Simulation summary

Formula, Theory, Remark, "Film ε∞,zz (z along the surface normal)"
LaOCl(001) on a NiAl(110) substrate, r2SCAN+rVV10, this method missed its lab check, 3.95
SrF2(110) on an Al(110) substrate, r2SCAN+rVV10, this method missed its lab check, 2.18